Computed values

## RbIrSbO$_{6}$ (space group P312, trigonal)
HSE06 results
calculated least direct gap: 1.81 eV

## InGa2Sb3 (space group C2)
PBEsol results
density of states within about 0.4 eV of the Fermi level: 0.389 states/eV per atom

## CuAu-I GaAlAs$_{2}$, As on the Al site (As$_{Al}$)
r²SCAN with HSE06 band edges results
transition level above valence band (+2/+1): 0.50 eV
transition level below conduction band (+2/+1): 1.34 eV
transition level above valence band (+1/0): 0.96 eV
transition level below conduction band (+1/0): 0.89 eV

## Cs2NaLuAs2 (space group Ibam)
r²SCAN + SOC results
valence spin splitting: 0.00 meV
valence spin splitting coefficient α: 0.00 eV Å
conduction spin splitting: 0.00 meV
conduction spin splitting coefficient α: 0.00 eV Å

## CuAu$_{2}$ (space group C2/m, monoclinic)
r2SCAN results
states at the Fermi level: 0.26 per eV per atom

## Sc$_{2}$Ga$_{2}$Te (space group R$\bar{3}$m, rhombohedral)
r2SCAN results
field gradient Vzz (Sc): 0.49 ×10²¹ V/m²
field gradient's asymmetry (Sc): 0.00
quadrupole coupling size (Sc): 2.61 MHz
highest NQR line (Sc): 0.559 MHz
field gradient Vzz (Ga): 0.69 ×10²¹ V/m²
field gradient's asymmetry (Ga): 0.00

## Cd$_{5}$B$_{3}$O$_{9}$Cl (space group Cm, monoclinic), neutral Cd monovacancy (V$_{Cd}$) (next to 2 Cl and 4 O), 36-atom cell
HSE06 results
calculated widest gap near the Fermi level: 3.157 eV
calculated gap between filled and empty levels: 0.062 eV
net spin moment of the cell: 2 μB
largest spin moment on one atom: 0.192 μB

## Ca$_{4}$Sb$_{2}$S (space group I$\bar{4}$2d, tetragonal)
r²SCAN + SOC results
undoped Seebeck coefficient (a, 900 K): 636 μV/K
undoped Seebeck coefficient (c, 900 K): 17 μV/K

## crystalline Nb$_{3}$Au in contact with a-HfO$_{2}$, interfacial oxygen 4.5 nm⁻²
r2SCAN results
remark: a learned potential made the glass; this method failed its lab check
effective work function: 4.020 eV

## (110) CaScSe$_{2}$ surface (space group P4/mmm, tetragonal), 5.6 Å film
optPBE-vdW results
work function: 2.95 eV

## CsPuWO6 (space group Imma)
r2SCAN results
electron mass (along b): 12 m_e
electron mass (along c): 27 m_e
electron mass (along a): 47 m_e

## MgGa2Zn2 (space group I4/mmm)
PBEsol results
bulk modulus: 67 GPa

## Cu$_{3}$Sn (space group I4/mmm, tetragonal)
r2SCAN results
remark: doubtful: two programs disagree under PBEsol
resistivity times mean free path, ρλ (along c): 9.780 10⁻¹⁶ Ω m²

## CsSrCuF6 (space group Imma)
HSE06 results
calculated band gap: 3.60 eV

## Fe$_{5}$Pt$_{3}$ (space group Cmmm, orthorhombic)
r2SCAN results
mean Bader charge (Fe): 0.59 e
mean Bader charge (Pt): -0.98 e

## CrNb$_{2}$Te$_{4}$ (space group C2/m, monoclinic)
r2SCAN results
bulk modulus: 64 GPa

## ZrPdAl2 (space group Pnma)
r2SCAN results
interband ε2 (3 eV): 14
interband ε2 (5 eV): 10

## Sc3MnIn3Ge2 (space group P-62m)
r²SCAN + SOC results
orbital moments (spins along c, Sc): -0.003 μB
orbital moments (spins along a, Sc): 0.000 μB

## Au$_{5}$SnGe (space group P4/mmm, tetragonal)
r2SCAN results
shear modulus: 9.5 GPa
Young's modulus: 27.7 GPa
Poisson ratio: 0.46
density: 14.5 g/cm³
hydrostatic bulk modulus: 106 GPa
universal anisotropy index: 3.7

## TiFeRhGa (space group F$\bar{4}$3m, cubic)
revTPSS results
density: 8.92 g/cm³
states at Fermi level: 0.06 per eV per atom

## Hf$_{2}$ZrNi$_{4}$Si$_{4}$ (space group Immm, orthorhombic), H interstitial (H$_{i}$)
r2SCAN results
binding energy of one added H atom: -0.59 eV
volume that one added H atom takes up: 2.1 Å³
change of the cell's net moment with one H atom added: 0.00 μB

## RbYAs$_{4}$O$_{12}$ (space group C2/c, monoclinic)
r²SCAN+rVV10 results
volume: 14.1 Å³/atom

## (011) NiPtSi$_{2}$ surface (space group P2$_{1}$/m, monoclinic), no spin
r2SCAN results
work function: 4.87 eV

## Zr5Mn4Pd (space group P4/mmm)
r2SCAN results
plasma frequency: 3.39 eV
rms Fermi velocity: 3.51 ×10⁵ m/s
resistivity times mean free path: 16.4 ×10⁻¹⁶ Ω m²
lowest plasma frequency: 1.62 eV
highest plasma frequency: 3.99 eV
resistivity times mean free path along best axis: 12.0 ×10⁻¹⁶ Ω m²

## Cu$_{3}$MnS$_{4}$ (space group Pmn2$_{1}$, orthorhombic)
r2SCAN results
field gradient Vzz (Mn): 2.13 ×10²¹ V/m²
field gradient's asymmetry (Mn): 0.41
quadrupole coupling size (Mn): 17.0 MHz
highest NQR line (Mn): 4.94 MHz

## C$_{24}$H$_{28}$N$_{2}$ (space group P$\bar{1}$, triclinic)
r²SCAN+rVV10 results
electron mass (at 11° from [101]): 0.64 m_e
electron mass (at 19° from a): 3.6 m_e
electron mass (at 8° from the normal to the ac plane): 9.0 m_e

## Ca2Pt3Ge2 (space group C2/m)
r2SCAN results
bulk modulus: 92 GPa

## ZnCoCl$_{4}$ (space group C222$_{1}$, orthorhombic)
r²SCAN+U+rVV10 results
energy above hull: 50 meV/atom
density: 3.02 g/cm³

## SrSb$_{2}$O$_{4}$ (space group C2/m, monoclinic)
mTASK results
mean electron mass: 0.84 m_e

## W$_{2}$MoVO$_{8}$, (010) slab, about 10 Å thick (on the ordered crystal's own axes), with Se for the outermost O
r2SCAN results
remark: doubtful
net moment: 0.02 μB/atom

## Sc$_{2}$FeGe$_{2}$ (space group C2/m, monoclinic)
r2SCAN results
bulk modulus: 102 GPa

## Ti$_{2}$FeNi$_{9}$ (space group P4/mmm, tetragonal)
r2SCAN results
energy of formation: -0.33 eV/atom